Calculated properties

[MS-PBEl] Hf4C (Pm-3m): unit cell volume = 93.29 Å³, number of atoms in the cell = 5
[GGA-PBEsol] MgSiSb₂ (#33): unit cell volume = 481.3 Å³, number of atoms in the cell = 16
[GGA-PBEsol] Ti3Ru3Ni2Al2 (Amm2): unit-cell volume = 266.2 Å³, number of formula units Z = 2, volume per atom = 13.31 Å³
[PET-OMat-S (machine-learned potential)] CoNi₂Au₆Ga₆ (#146): volume of the unit cell (hexagonal axes) = 773.2 Å³, number of formula units Z = 3, volume per atom = 17.18 Å³
[GGA-PBE] Pb₂SSe (#123): volume of the unit cell (4 atoms) = 114.5 Å³, volume per atom = 28.62 Å³
[r²SCANh] half-Heusler LiMgSb: unit-cell volume = 287.6 Å³, number of atoms in the cell = 12, volume per atom = 23.97 Å³
[r²SCAN] Mn₃Ga (#223) (remark: doubtful): cell volume V = 122.9 Å³, number of atoms in the cell = 8, volume per atom = 15.36 Å³
[r²SCAN+rVV10] NbVMo₂ (#225): volume of the unit cell (Z = 4) = 248.5 Å³
[mBEEF] SnGe (Pmma): cell volume V = 116.0 Å³, number of formula units Z = 2
[PET-MAD-S 1.6+D3(BJ) (machine-learned potential)] HgGa2S4 (Aem2): unit cell volume (28 atoms) = 625.1 Å³
[PET-MAD-S 1.6 (machine-learned potential)] MgZnSe₂ (#26): unit-cell volume = 196.3 Å³, number of atoms in the cell = 8
[r²SCAN] MgAlV₃N₅ (#156): unit cell volume = 86.20 Å³, number of atoms in the cell = 10, volume per atom = 8.620 Å³
[PBEsol+D3] Al₃BN₃P (#156): unit cell volume (Z = 1) = 87.20 Å³
[GGA-PBEsol] MgCd3Zn2Te6 (Cm): cell volume = 766.4 Å³, number of atoms in the cell = 24, volume per atom = 31.93 Å³
[GGA-PBE] Sn₂SSe (#25): volume of the unit cell = 107.3 Å³, number of formula units Z = 1
[HSE] Ru₂Cu₃Al₅ (#12): cell volume = 280.9 Å³, number of atoms in the cell = 20